DFT results

compound, method, volume of the unit cell [Å³], number of formula units Z, volume per atom [Å³]
rock-salt CdS, DFT (PBEsol), 156.9, 4, 19.61